Calculated properties

Crystal & Symmetry & Case & lab value & Theory & Remark & Result \\
\hline
LiFe(SO4)(OH) & P21/c & - & - & r²SCAN+U & - & electrons per atom (filled shells, Fe 3d) 6.2; band centre from the valence band top (filled shells, Fe 3d) -3.18 eV; electrons per atom (filled shells, H 1s) 0.3; band centre from the valence band top (filled shells, H 1s) -7.39 eV; electrons per atom (filled shells, S 3p) 1.2; band centre from the valence band top (filled shells, S 3p) -8.19 eV \\
BeAl2O4 & Pnma & - & - & r2SCAN & - & hole mass (along a) 0.86 m_e; hole mass (along b) 3.6 m_e; hole mass (along c) 4.2 m_e \\
cubic double perovskite strontium magnesium tungstate & - & - & Sr2MgWO6 (I4/m): optical gap = 3.6 eV (onset of absorption, approximate) & r2SCAN & - & calculated band gap 3.31 eV \\
Sb3 Si3 Ti10 & P-62m & - & - & r2SCAN & - & formation energy -0.64 eV per atom \\
PrRu4B4 & I41/acd & 99Ru Mössbauer spectrum & - & r2SCAN & - & isomer shift against Ru metal (Ru) -0.24 mm/s; quadrupole coupling (Ru) -0.44 mm/s; field gradient Vzz (Ru) -5.67 ×10²¹ V/m²; field gradient's asymmetry (Ru) 0.80 \\
In2 P2 Sr1 & P63/mmc & temperature: 300 K & - & r²SCAN+rVV10 & - & cubic forces at classical thermal displacements percent of harmonic 18; four phonon percent of heat carrying phonons scattering 7; tunnelling percent of conductivity 1 \\
B2 Lu2 Na2 O10 Te1 & P21/c & - & - & r2SCAN & - & electronic permittivity 3.23; ionic permittivity 6.34; refractive index 1.80; birefringence 0.029; reflectance below the gap 0.081; electronic polarisability 20.2 Å³ per formula unit \\
Al3 As4 In1 & P-43m & - & - & r2SCAN & - & band edge's slope at 300 K (conduction edge at a fixed lattice) -0.20 meV/K; band edge's zero point shift (conduction edge at a fixed lattice) -31 meV; band edge's shift at 300 K (conduction edge at a fixed lattice) -76 meV \\
Fe13 O20 Zr2 & I-4 & - & - & r2SCAN & - & volume 11.0 Å³ per atom \\
PtGeAs & P21/c & - & - & r2SCAN & - & elastic constant (C44) 70.7 GPa; elastic constant (C55) 70.0 GPa; elastic constant (C66) 92.1 GPa; elastic constant (C15) 10.1 GPa; elastic constant (C25) -17.0 GPa; elastic constant (C35) -35.3 GPa \\
Ga2 O8 Si2 Sr1 & P21/c & gallium-on-strontium antisite, in the growth environment that most promotes this defect & - & r²SCAN with HSE06 band edges & - & formation energy with Fermi level at valence band top (charge +1) 0.18 eV; formation energy with Fermi level at valence band top (charge 0) 2.90 eV; formation energy with Fermi level at valence band top (charge -1) 6.18 eV \\
cubic double perovskite barium magnesium tungstate & - & electrons & - & HSE06+SOC & - & Seebeck coefficient at 300 K (doping 1e+18 per cm³) -635 μV/K; Seebeck coefficient at 300 K (doping 1e+19 per cm³) -437 μV/K; Seebeck coefficient at 300 K (doping 1e+20 per cm³) -244 μV/K; Seebeck coefficient at 300 K (doping 1e+21 per cm³) -90 μV/K \\
Ca1 Pb1 Se2 & R-3m & - & - & r²SCAN+rVV10 & - & volume 27.6 Å³ per atom \\
NaTbS2 & R-3m & (10-14) surface & - & r2SCAN & - & surface energy 0.51 J/m² \\
Ga2 Mn1 O8 Te1 & Cmmm & - & - & r²SCAN+U & - & magnetic moment 0.00 μB per atom \\
Cd2 S1 Se2 Zn1 & Cmc21 & - & - & r²SCAN and r²SCAN+rVV10 & signs depend on the cell's orientation & Pockels coefficient (r33) 2.83 pm/V; Pockels coefficient (r23) -1.61 pm/V; Pockels coefficient (r13) -1.52 pm/V; Pockels coefficient (r42) -1.47 pm/V; Pockels coefficient (r51) -1.34 pm/V \\
Bi2 Cs2 Na1 Tl1 & Ibam & - & - & r²SCAN+rVV10 & - & energy above hull 0.0 meV/atom; cohesive energy 2.16 eV/atom; density 6.10 g/cm³; formation energy with spin-orbit coupling -0.493 eV/atom \\
Ba4 S3 & R-3m & - & - & HSE06 & - & calculated band gap 0.00 eV \\
Ge8 Rh1 Sc4 & Pmm2 & - & - & r2SCAN & - & interband ε2 (0.5 eV) 97; interband ε2 (0.75 eV) 67; interband ε2 (1 eV) 41; interband ε2 (1.25 eV) 26; interband ε2 (1.5 eV) 22; interband ε2 (2 eV) 21 \\
O4 S1 Te1 & Cc & - & - & r2SCAN & - & calculated least direct gap 3.69 eV; calculated band gap with spin-orbit coupling 3.19 eV \\
Al1 Co2 O4 & Imma & - & - & r²SCAN+U & - & bulk modulus 212 GPa \\
Fe2P-type barium diiodide & - & - & - & r²SCAN+rVV10 and r²SCAN & - & largest longitudinal e 0.43 C/m²; largest longitudinal d 22.0 pC/N; largest shear d 43.9 pC/N; size of hydrostatic d 0.0 pC/N; largest longitudinal g 202 mV m/N; largest thickness coupling k2 4.7 % \\
Al4 Co5 Zn1 & P4/mmm & - & - & r2SCAN & - & bulk modulus 147 GPa \\
Br2 F1 Pu1 & P63/mmc & - & - & r²SCAN+rVV10 & - & magnetic moment 1.25 μB per atom \\
LaRuSb2 & P4/nmm & - & - & r²SCAN+rVV10 & - & field gradient Vzz (La) -6.43 ×10²¹ V/m²; field gradient's asymmetry (La) 0.00; quadrupole coupling size (La) 32.0 MHz; highest NQR line (La) 6.86 MHz; field gradient Vzz (Ru) 0.05 ×10²¹ V/m²; field gradient's asymmetry (Ru) 0.00 \\
I4/mcm W2B(001) on Fm-3m CaF2(110) & - & - & - & r²SCAN+rVV10 & this method failed a lab check: work of separation & work of separation 0.73 J/m² \\
Al1 Ba2 Bi1 S5 & Pnma & (010) facet, terminated by Ba over S & - & r²SCAN+rVV10 & - & calculated gap at face 2.81 eV \\
Au1 In1 Sb2 & P2/m & - & - & r²SCAN+rVV10 & - & elastic constant (C46) -22.0 GPa \\
Ca2LaAg3 & Cmmm & - & - & r2SCAN & - & resistivity times mean free path along worst axis 19.2 ×10⁻¹⁶ Ω m² \\
Ni1 Rh1 & C2/m & - & - & r2SCAN & - & plasma frequency 5.87 eV; rms Fermi velocity 3.65 ×10⁵ m/s; resistivity times mean free path 5.91 ×10⁻¹⁶ Ω m²; lowest plasma frequency 4.85 eV; highest plasma frequency 6.85 eV; resistivity times mean free path along best axis 4.54 ×10⁻¹⁶ Ω m² \\
Eu2 Mg1 O7 Si2 & P-421m & - & - & PBEsol+U & signs depend on the cell's orientation & piezoelectric strain coefficient (d14) 1.4 pC/N; piezoelectric strain coefficient (d36) -2.9 pC/N \\
C7H9N2O4P & P-1 & - & - & r²SCAN+rVV10 & - & hole mass (at 19° from b) 3.0 m_e; hole mass (at 10° from a) 11 m_e; hole mass (at 8° from the normal to the ab plane) 17 m_e \\